Computed values

Task: estimate the DFT-r2SCAN result for orthorhombic Li$_3$NbO$_4$ (Pmn2$_1$, orthorhombic).
Answer: energy above hull 21 meV/atom, cohesive energy 5.42 eV/atom and density 3.31 g/cm³

Task: estimate the r2SCAN+rVV10 result for trigonal CsYZnCl₆ (P312, #149).
Answer: energy above hull 60 meV/atom, cohesive energy 3.82 eV/atom and density 2.84 g/cm³

Q: What does r2SCAN+U give for rhombohedral CuCo$_5$O$_8$ (R$\bar{3}$m, rhombohedral) (remark: One compound that might be among its lowest competing phases, Cu5Co19O32 (structure by analogy, space group R3m, with 56 atoms in its primitive cell), went uncalculated, so the energy above the hull may be too low)?
A: The energy above hull is 8 meV/atom.

Q: What does r2SCAN+rVV10 give for triclinic C$_{20}$H$_{16}$N$_{14}$Ni (P$\bar{1}$, triclinic)?
A: The energy above hull is 324 meV/atom, the cohesive energy is 5.02 eV/atom and the density is 1.63 g/cm³.

Task: estimate the r2SCAN+U result for triclinic NpMoO$_4$(OH)$_2$ (P$\bar{1}$, triclinic).
Answer: energy above hull 91 meV/atom and density 6.33 g/cm³

Q: What does DFT-r2SCAN give for Na3Tm3ZrS8 (R-3m) (remark: 4f levels left out)?
A: The energy above hull is 0.0 meV/atom and the density is 4.44 g/cm³.

Q: What does r2SCAN+U give for trigonal Ra$_3$Fe$_3$TaSi$_2$O$_{14}$ (P321, trigonal)?
A: The energy above hull is 0.0 meV/atom, the density is 6.23 g/cm³ and the formation energy with spin-orbit coupling is -2.773 eV/atom.

Task: estimate the DFT-r2SCAN result for monazite-type CaSO$_4$ (P2$_1$/c, monoclinic).
Answer: energy above hull 14 meV/atom, cohesive energy 5.11 eV/atom and density 3.17 g/cm³
In experiments on CaSO4 (Cmcm), the cohesive energy is 2887.8 kJ/mol (298 K, enthalpy of atomisation at 298.15 K). In experiments on CaSO4 (anhydrite, Cmcm), the density is 2.9 g/cm³ (specific gravity).

Task: estimate the r2SCAN+rVV10 result for C12H5Cl5 (P-1).
Answer: energy above hull 226 meV/atom, cohesive energy 5.10 eV/atom and density 1.78 g/cm³

Task: estimate the DFT-r2SCAN result for rhombohedral Ra$_4$SrH$_{10}$ (R$\bar{3}$m, rhombohedral).
Answer: energy above hull 49 meV/atom, cohesive energy 2.58 eV/atom, density 5.02 g/cm³ and formation energy with spin-orbit coupling -0.514 eV/atom

Task: estimate the DFT-r2SCAN result for monoclinic AuPO$_4$ (C2/c, monoclinic).
Answer: energy above hull 0.0 meV/atom, cohesive energy 4.46 eV/atom, density 5.70 g/cm³ and formation energy with spin-orbit coupling -1.451 eV/atom

Q: What does r2SCAN+U+rVV10 give for cubic Cs$_2$AgFeCl$_6$ (Fm$\bar{3}$m, cubic)?
A: The energy above hull is 0.0 meV/atom and the density is 4.03 g/cm³.